{"compound": "C6H12N2S4", "space_group": "P-1", "system": "at 4 GPa", "method": "r2SCAN+D3(BJ)", "calculated smallest direct gap [eV]": 0.556}
{"compound": "galena (PbS)", "system": "substitutional iron on the lead site", "method": "r2SCAN+rVV10 with HSE06 band edges", "zero phonon line (hole capture at charge 0) [eV]": 0.41, "relaxation energy (hole capture at charge 0) [eV]": 0.30, "mean phonon energy (hole capture at charge 0) [meV]": 25, "lower bound on the Huang Rhys factor (hole capture at charge 0)": 12.0, "classical barrier to nonradiative capture (hole capture at charge 0) [eV]": 0.01}
{"compound": "BaPtZn2Ga", "space_group": "No. 44", "method": "DFT-r2SCAN", "unscreened plasma energy of free electrons [eV]": 4.75, "least unscreened plasma energy over polarisations [eV]": 3.38, "lowest plasmon [eV]": 11.25, "plasmonic quality −ε1/ε2 at 633 nm": 0.68, "sunlight absorbed by an opaque piece [%]": 32, "daylight through a 10 nm film [%]": 29}
{"compound": "C18H16N2S2", "space_group": "P21/c", "method": "r2SCAN+rVV10", "energy above hull [meV/atom]": 191, "cohesive energy [eV/atom]": 5.04, "density [g/cm³]": 1.48}
{"compound": "Cs2Te5", "space_group": "No. 63", "system": "conduction-band electrons", "method": "r2SCAN+SOC", "remark": "The undoped crystal's own electrons and holes change the coefficient by 10 μV/K or more up to 10¹⁸ per cm³ at 600 K and up to 10¹⁹ at 900 K, and the second set's often at heavier doping and lower temperature too. Those values hang on the gap, and on giving electrons and holes the same relaxation time. r2SCAN usually makes a gap too narrow. HSE06 gives these bands a gap of 0.83 eV", "highest power factor over relaxation time (300 K) [×10¹⁰ W/(m K² s)]": 12, "highest power factor over relaxation time (600 K) [×10¹⁰ W/(m K² s)]": 36, "highest power factor over relaxation time (900 K) [×10¹⁰ W/(m K² s)]": 57}
{"compound": "Sr2Pt4GaSn3", "space_group": "No. 115", "method": "DFT-r2SCAN", "absorption of a small sphere in water (400 to 700 nm) [μm²/μm³]": 30, "absorption of a small sphere in water (700 to 1350 nm) [μm²/μm³]": 5.5}
{"compound": "UNbB4", "space_group": "No. 191", "method": "DFT-r2SCAN", "unscreened plasma energy of free electrons [eV]": 3.48, "least unscreened plasma energy over polarisations [eV]": 2.46, "lowest plasmon [eV]": 21.05, "plasmonic quality −ε1/ε2 at 633 nm": 0.01, "sunlight absorbed by an opaque piece [%]": 40, "daylight through a 10 nm film [%]": 18}
{"compound": "HfZrO4", "space_group": "P4/nbm", "system": "electrons", "method": "HSE06+SOC", "Seebeck coefficient at 900 K (doping 1e+18 per cm³) [μV/K]": -615, "Seebeck coefficient at 900 K (doping 1e+19 per cm³) [μV/K]": -418, "Seebeck coefficient at 900 K (doping 1e+20 per cm³) [μV/K]": -227, "Seebeck coefficient at 900 K (doping 1e+21 per cm³) [μV/K]": -81}
{"compound": "Sc3ZnO", "space_group": "Cmcm", "method": "DFT-r2SCAN", "unscreened plasma energy of free electrons [eV]": 2.42, "least unscreened plasma energy over polarisations [eV]": 1.00, "lowest plasmon [eV]": 7.89, "plasmonic quality −ε1/ε2 at 633 nm": 0.07, "sunlight absorbed by an opaque piece [%]": 48, "daylight through a 10 nm film [%]": 36}
{"compound": "LuCoGa5", "space_group": "No. 123", "system": "[110] axis strained uniaxially by -0.8%", "method": "DFT-r2SCAN", "volume [Å³/atom]": 16}
{"compound": "CoIr6Zn", "space_group": "No. 12", "method": "DFT-r2SCAN", "elastic constant (C46) [GPa]": 9.3}
{"compound": "Mg2Co", "space_group": "No. 140", "method": "DFT-r2SCAN", "unscreened plasma energy of free electrons [eV]": 4.83, "least unscreened plasma energy over polarisations [eV]": 4.76, "lowest plasmon [eV]": 12.07, "sunlight absorbed by an opaque piece [%]": 38, "daylight through a 10 nm film [%]": 24, "width of hyperbolic range [eV]": 0.00}
{"compound": "Rb2LiYbCl6", "space_group": "Fm-3m", "method": "r2SCAN+rVV10", "sizes of spin moments (with spin-orbit coupling, Yb) [μB]": 0.81}
{"compound": "C7H8BiBr3Te", "space_group": "No. 14", "method": "r2SCAN+rVV10", "electron effective mass [m_e]": 1.60}
{"compound": "NaCu2NbS4", "space_group": "No. 40", "method": "r2SCAN+SOC", "valence spin splitting [meV]": 0.00, "conduction spin splitting [meV]": 0.00}
{"compound": "1T-Ta2CS2", "space_group": "No. 164", "system": "(0001) slab, S termination above Ta", "method": "r2SCAN+rVV10", "surface energy [J/m2]": 0.2}
{"compound": "FeCoPd6", "space_group": "No. 123", "system": "(001) in-plane biaxial strain of -2.25%", "method": "DFT-HSE06", "density of states within about 0.2 eV of the Fermi level [states/eV per atom]": 0.469, "spin polarisation near the Fermi level [%]": -54.74, "largest spin moment on one atom [μB]": 3.771}
{"compound": "NaTl2F7", "space_group": "No. 166", "method": "r2SCAN+SOC", "valence spin splitting [meV]": 0.00, "valence spin splitting coefficient α [eV Å]": 0.00, "conduction spin splitting [meV]": 0.00, "conduction spin splitting coefficient α [eV Å]": 0.00}
{"compound": "Ca3Rh8In", "space_group": "No. 160", "method": "DFT-r2SCAN", "field gradient Vzz (In) [×10²¹ V/m²]": -0.45, "field gradient's asymmetry (In)": 0.00, "quadrupole coupling size (In) [MHz]": 8.34, "highest NQR line (In) [MHz]": 1.39}
{"compound": "FeIr3", "space_group": "No. 123", "method": "DFT-r2SCAN", "states at the Fermi level per eV per atom of its element (Fe 3d)": 0.55, "states at the Fermi level per eV per atom of its element (Ir 5d)": 0.71}
{"compound": "non-crystalline HfO2–Al2O3–SiO2–TiO2 (67.5 mol% HfO2, 18.3 mol% Al2O3, 7.1 mol% SiO2, 7.1 mol% TiO2)", "method": "r2SCAN+rVV10", "remark": "a learned potential made the glass", "Cahill-Pohl minimum thermal conductivity at 300 K [W/(m K)]": 1.0, "Cahill-Pohl minimum thermal conductivity at high temperature [W/(m K)]": 1.2, "longitudinal speed of sound [km/s]": 5.29, "transverse speed of sound [km/s]": 2.85}
{"compound": "Na3PmEr2S6", "space_group": "No. 12", "method": "DFT-r2SCAN", "volume [Å³/atom]": 23}
{"compound": "Fe7Ru2Si9", "space_group": "P-3m1", "method": "DFT-r2SCAN", "density [g/cm³]": 7.29, "energy above competing phases [meV/atom]": 40, "cohesive energy [eV/atom]": 5.17, "states at Fermi level [per eV per atom]": 0.11}
{"compound": "Ca5MgSe6", "space_group": "No. 12", "method": "r2SCAN+rVV10 and r2SCAN", "hole Frohlich coupling": 1.79, "hole polaron binding [meV]": 61, "hole polaron mass [m_e]": 1.1, "mean longitudinal polar phonon [meV]": 33}
{"compound": "amorphous Ta56Pb29Ti8Ge7 oxide", "method": "r2SCAN+rVV10", "remark": "a learned potential made the glass", "density [g/cm³]": 7.405, "Young's modulus [GPa]": 68.676, "mean coordination of the cations": 5.660, "mean bond length [Å]": 2.139, "formation energy [eV/atom]": -2.645}
{"compound": "Ta2WMoC2", "space_group": "No. 6", "method": "DFT-HSE06", "density of states within about 0.2 eV of the Fermi level [states/eV per atom]": 0.360}
{"compound": "HfNBr", "space_group": "No. 59", "system": "absolute temperature 300 K", "method": "r2SCAN+rVV10", "frequency below which heat is carried (50%) [cm-1]": 79, "frequency below which heat is carried (90%) [cm-1]": 448}
{"compound": "SiGeO4", "space_group": "P1", "system": "at 4 GPa", "method": "MACE-MPA-0 (machine-learned potential)", "lowest optical phonon at the zone centre (negative if imaginary) [cm⁻¹]": 66.34}
{"compound": "Ti5Co6Zn", "space_group": "No. 71", "system": "(001) slab, t_film = 6.2 Å", "method": "DFT-r2SCAN", "remark": "doubtful", "density of states within about 0.2 eV of the Fermi level [states/eV per atom]": 0.846, "spin polarisation near the Fermi level [%]": -16.74, "largest spin moment on one atom [μB]": 1.226}
{"compound": "La2Ir4InSi3", "space_group": "No. 115", "method": "DFT-r2SCAN", "mean interband ε2 from 800 to 2500 nm": 31}
{"compound": "CaMgTiO4", "space_group": "Pnma", "method": "DFT-HSE06", "calculated least direct gap [eV]": 6.24}
{"compound": "VNi4Ga3", "space_group": "No. 123", "method": "DFT-r2SCAN", "bulk modulus [GPa]": 181}